1. Li2GeWO6 [P312]: r2SCAN unit cell volume (10 atoms) 88.00 Å³, volume per atom 8.800 Å³
2. Ga4AlBN2As4 [No. 8]: PBEsol unit cell volume (24 atoms) 412.0 Å³